{"compound": "FeMnO₆Sb", "space_group": "P2₁/c", "method": "r2SCAN+U", "magnetic moment [μB per formula unit]": 0.00}